Computed values

We ran r2SCAN on rhombohedral Cs2Pd2Pt in R-3m, #166 and found that its unit cell volume (hexagonal axes) is 617.1 Å³ and its number of atoms in the cell is 15. We ran r2SCAN+U on rhombohedral FeInO3 in R3m, #160 and found that its unit cell volume (hexagonal axes, Z = 3) is 177.4 Å³. We ran r2SCAN+rVV10 on tetragonal Co2CrS4 in P-42m, #111 (remark: doubtful) and found that its unit cell volume is 135.8 Å³, its number of formula units Z is 1 and its volume per atom is 19.39 Å³. When ZrTiGe2 in Pmma is calculated with PET-OMat-S (machine-learned potential), the unit cell volume (8 atoms) is 143.1 Å³. When Ag2Zn2F7 in C2/m is calculated with PBEsol, the unit cell volume is 345.7 Å³ and the number of atoms in the cell is 22. When tetragonal HfZrGe2O8 in I-4, #82 is calculated with PET-OMat-S (machine-learned potential), the unit cell volume is 255.6 Å³ and the number of formula units Z is 2. When tetragonal Zn4GeSi3P8 in P-4, #81 is calculated with MACE-MPA-0+D3(BJ) (machine-learned potential), the unit cell volume is 306.8 Å³, the number of formula units Z is 1 and the volume per atom is 19.18 Å³. When rhombohedral RbLaS2 in R-3m, #166 is calculated with WC, the unit cell volume (hexagonal axes) is 356.9 Å³ and the number of atoms in the cell is 12. We ran HSE06 on rhombohedral LiLa2AsO6 in R-3, #148 and found that its unit cell volume (hexagonal axes, Z = 3) is 341.1 Å³. We ran PET-OMat-S (machine-learned potential) on monoclinic NiAl2In in P2/m, #10 and found that its unit cell volume (8 atoms) is 134.1 Å³. We ran PET-OMat-S (machine-learned potential) on WMoN in R3m and found that its unit cell volume (hexagonal axes) is 109.4 Å³ and its number of formula units Z is 3. When monoclinic Y2Ge2O7 in C2/m, #12 is calculated with r2SCAN, the unit cell volume (22 atoms) is 310.1 Å³. When tetragonal Pt15CuSi8 in I-4m2, #119 is calculated with r2SCAN, the unit cell volume (48 atoms) is 737.8 Å³. When wulfenite (PbMoO4) in I4_1/a, #88 is calculated with PBEsol, the unit cell volume is 352.6 Å³ and the number of atoms in the cell is 24. When cubic Ni2GeO4 in Fd-3m, #227 is calculated with rigid-ion Morse (force field), the unit cell volume (Z = 8) is 567.5 Å³. We ran r2SCAN+SOC on trigonal KLiPtF6 in P312, #149 and found that its unit cell volume (9 atoms) is 138.2 Å³ and its volume per atom is 15.36 Å³.